Calculated properties

calcium wolframate [#14] by r²SCAN → cohesive energy with spin-orbit coupling 6.23 eV/atom
OsNaKO$_4$ [#82] by r²SCAN → cohesive energy with spin-orbit coupling 4.47 eV/atom
Rb2KIrF6 [C2/m, no. 12] by r²SCAN → cohesive energy with spin-orbit coupling 3.93 eV/atom
Hf$_2$ON$_2$ [#1] by r²SCAN → cohesive energy with spin-orbit coupling 7.36 eV/atom
TiPtS$_4$ [#12] by r²SCAN+rVV10 → cohesive energy with spin-orbit coupling 4.68 eV/atom
Pt$_3$CoNb$_4$ [#25] by r²SCAN → cohesive energy with spin-orbit coupling 6.18 eV/atom
tungsten dioxydifluoride [#63] by r²SCAN+rVV10 → cohesive energy with spin-orbit coupling 5.73 eV/atom
TaLi$_2$N$_2$F [#59] by r²SCAN → cohesive energy with spin-orbit coupling 5.40 eV/atom